Calculated properties

| Compound | Space group | System | Functional | Vacuum work function [eV] |
|---|---|---|---|---|
| Nb4SnC2P | P-6m2 | (10-10) surface, ending in P (out of Nb2P) over 2 Nb (out of Nb2Sn) and 2 C | r²SCAN | 4.27 |
| tetragonal V5Si3 | - | (101)-oriented surface, slab thickness = 10.4 Å | GGA-PBEsol | 4.33 |
| CaTaN2 | R-3m, no. 166 | (10-14)-oriented surface | GGA-PBEsol | 2.14 |
| Zr2Ta3Ir | P63/mmc | (10-10) surface, 14.3 Å film | r²SCAN+SOC | 3.89 |
| Co2NbGa | Fm-3m | (331) surface | r²SCAN | 4.48 |
| Sc3Ni2Si4 | Pnma | (001) surface, ending in Si over Ni (out of NiSi) and NiSi | r²SCAN | 4.59 |
| sylvanite AgAuTe4 | - | (21-2)-oriented surface, outermost layer Te, subsurface Te and Ag2Au2Te4 | r²SCAN+rVV10 | 4.94 |
| Dy2Co7B3 | P6/mmm | (10-11) surface, ending in CoB over 3 Co | r²SCAN | 4.17 |